First-principles data

[r²SCAN+rVV10] CdC2H3PO3·H2O (space group Pmn21): ΔE_hull = 140 meV atom⁻¹, energy of cohesion = 4.34 eV/atom, D_calc = 3.03 g/cm3
[r²SCAN+U] Mg2ZnMnO4 (space group I-42m): ΔE_hull = 82 meV atom⁻¹, D_calc = 3.96 g/cm3
[r²SCAN+rVV10] potassium zirconium chloride K₂Zr₃Cl₉ (space group C2/m): ΔE_hull = 41 meV atom⁻¹, energy of cohesion = 4.38 eV/atom, D_calc = 3.00 g/cm3
[r²SCAN] yttrium zirconium oxide Y₄Zr₃O₁₂ (space group P1): ΔE_hull = 7 meV atom⁻¹, energy of cohesion = 7.40 eV/atom, D_calc = 5.48 g/cm3
[r²SCAN+rVV10] C₂H₆N₆ (space group P2₁/c): ΔE_hull = 285 meV atom⁻¹, energy of cohesion = 4.11 eV/atom, D_calc = 1.66 g/cm3
[r²SCAN+U] V3(PO4)2 (space group P-1): ΔE_hull = 49 meV atom⁻¹, D_calc = 3.81 g/cm3
[r²SCAN+rVV10] thallium strontium zirconium selenide Tl₂SrZrSe₄ (space group P2/m): ΔE_hull = 55 meV atom⁻¹, energy of cohesion = 4.26 eV/atom, D_calc = 6.56 g/cm3, DFT+SOC formation energy = -1.293 eV/atom
[r²SCAN+rVV10] NaSrAcCl6 (space group P42nm): ΔE_hull = 110 meV atom⁻¹, energy of cohesion = 4.30 eV/atom, D_calc = 3.17 g/cm3, DFT+SOC formation energy = -2.659 eV/atom
[r²SCAN+rVV10] C28H34N8O4Se2 (space group P-1): ΔE_hull = 168 meV atom⁻¹, energy of cohesion = 4.78 eV/atom, D_calc = 1.73 g/cm3
[r²SCAN+rVV10] C₁₈H₁₇NO (space group P1̄): ΔE_hull = 166 meV atom⁻¹, energy of cohesion = 5.10 eV/atom, D_calc = 1.37 g/cm3
[r²SCAN+rVV10] C₁₃H₁₄Cl₂N₂Pb (space group P2₁/m): ΔE_hull = 153 meV atom⁻¹, energy of cohesion = 4.80 eV/atom, D_calc = 2.30 g/cm3, DFT+SOC formation energy = -0.162 eV/atom
[r²SCAN+rVV10] KTaOI₄ (space group C2): ΔE_hull = 19 meV atom⁻¹, energy of cohesion = 3.93 eV/atom, D_calc = 5.46 g/cm3, DFT+SOC formation energy = -1.358 eV/atom
[r²SCAN] strontium terbium aluminum oxide SrTbAl₃O₇ (space group Cmm2) (remark: 4f levels left out): ΔE_hull = 19 meV atom⁻¹, D_calc = 4.70 g/cm3
[r²SCAN] lithium thorium arsenide Li₂ThAs₂ (space group P3̄m1): ΔE_hull = 0.0 meV atom⁻¹, energy of cohesion = 4.18 eV/atom, D_calc = 5.87 g/cm3, DFT+SOC formation energy = -1.211 eV/atom
[r²SCAN+rVV10] francium rubidium tantalum telluride Fr₂RbTaTe₄ (space group I4̄2m): ΔE_hull = 13 meV atom⁻¹, D_calc = 5.44 g/cm3, DFT+SOC formation energy = -0.927 eV/atom
[r²SCAN] strontium scandium neptunium sulfide Sr₂ScNpS₆ (space group P2₁/c): ΔE_hull = 68 meV atom⁻¹, energy of cohesion = 5.03 eV/atom, D_calc = 4.41 g/cm3, DFT+SOC formation energy = -2.069 eV/atom